Computed values

1. crystalline Ta₃VC₄/a-ZrO₂ gate stack: DFT-r2SCAN (remark: a learned potential made the glass; this method failed its lab check) metal gate effective work function 3.924 eV
2. CuFe/a-HfO₂ gate stack: DFT-r2SCAN (remark: a learned potential made the glass; this method failed a lab check: effective work function on HfO₂) metal gate effective work function 4.031 eV
3. RuSn/a-SiO₂ gate stack: DFT-r2SCAN (remark: a learned potential made the glass) metal gate effective work function 4.365 eV, work function of the separated electrode 4.429 eV, work of adhesion W_ad for rigid separation 0.043 J/m²
4. crystalline CrRu/a-HfO₂ gate stack, with 4.5 interfacial O atoms per nm²: DFT-r2SCAN (remark: a learned potential made the glass; this method failed its lab check) metal gate effective work function 4.579 eV
5. Tc3Ir on amorphous Al2O3: DFT-r2SCAN (remark: a learned potential made the glass; this method failed a lab check: effective work function on HfO₂) metal gate effective work function 4.426 eV
6. crystalline Hf₃Ta/a-ZrO₂ gate stack: DFT-r2SCAN (remark: a learned potential made the glass; this method failed its lab check) metal gate effective work function 3.495 eV
7. AuW/a-HfO₂ gate stack: DFT-r2SCAN (remark: a learned potential made the glass; this method failed a lab check: effective work function on HfO₂) metal gate effective work function 4.49 eV
8. Y₃Nb/a-ZrO₂ gate stack: DFT-r2SCAN (remark: a learned potential made the glass; this method failed a lab check: effective work function on HfO₂) metal gate effective work function 3.532 eV
9. Ba₃Al/a-SiO₂ gate stack: DFT-r2SCAN (remark: a learned potential made the glass) metal gate effective work function 2.79 eV, work function of the separated electrode 2.33 eV
10. Ta₃Mg/a-ZrO₂ gate stack: DFT-r2SCAN (remark: a learned potential made the glass; this method failed a lab check: effective work function on HfO₂) metal gate effective work function 3.554 eV
11. CoSc/a-HfO₂ gate stack: DFT-r2SCAN (remark: a learned potential made the glass; this method failed a lab check: effective work function on HfO₂) metal gate effective work function 3.37 eV
12. largely disordered Os₃Tl/a-HfO₂ gate stack: DFT-r2SCAN (remark: a learned potential made the glass; this method failed its lab check) metal gate effective work function 4.343 eV
13. largely disordered Hf₃Au/a-Al₂O₃ gate stack, with 7 interfacial O atoms per nm²: DFT-r2SCAN (remark: a learned potential made the glass; this method failed its lab check) metal gate effective work function 3.339 eV
14. Cu3Al on amorphous SiO2: DFT-r2SCAN (remark: a learned potential made the glass) metal gate effective work function 4.062 eV, work function of the separated electrode 4.445 eV, work of adhesion W_ad for rigid separation 0.345 J/m²
15. Re₃Mn/a-Al₂O₃ gate stack: DFT-r2SCAN (remark: a learned potential made the glass; this method failed a lab check: effective work function on HfO₂) metal gate effective work function 4.201 eV
16. crystalline IrRe/a-Al₂O₃ gate stack: DFT-r2SCAN (remark: a learned potential made the glass; this method failed its lab check) metal gate effective work function 4.958 eV
17. crystalline IrPt/a-ZrO₂ gate stack, with 7 interfacial O atoms per nm²: DFT-r2SCAN (remark: a learned potential made the glass; this method failed its lab check) metal gate effective work function 6.150 eV
18. crystalline OsTi/a-Al₂O₃ gate stack: DFT-r2SCAN (remark: a learned potential made the glass; this method failed its lab check) metal gate effective work function 4.208 eV
19. Zr3Al on amorphous Al2O3: DFT-r2SCAN (remark: a learned potential made the glass; this method failed a lab check: effective work function on HfO₂) metal gate effective work function 3.618 eV
20. Cr₃Ta/a-SiO₂ gate stack: DFT-r2SCAN (remark: a learned potential made the glass) metal gate effective work function 3.955 eV, work function of the separated electrode 4.009 eV, work of adhesion W_ad for rigid separation 2.105 J/m²
21. largely disordered HfPt/a-HfSiO₄ gate stack, with 2 interfacial O atoms per nm²: DFT-r2SCAN (remark: a learned potential made the glass; this method failed its lab check) metal gate effective work function 4.026 eV
22. crystalline Ni₃Ta/a-HfO₂ gate stack: DFT-r2SCAN (remark: a learned potential made the glass; this method failed its lab check) metal gate effective work function 4.128 eV
23. ReSi₃/a-HfSiO₄ gate stack: DFT-r2SCAN (remark: a learned potential made the glass; this method failed a lab check: effective work function on HfO₂) metal gate effective work function 4.239 eV
24. crystalline Ti3MoC4 on amorphous ZrO2: DFT-r2SCAN (remark: a learned potential made the glass; this method failed its lab check) metal gate effective work function 4.433 eV